We ran the RPA on the volume (on r2SCAN's orbitals) on LaTh2Si6 (P6/mmm) and found that its RPA atomic volume is 20.52 Å³/atom.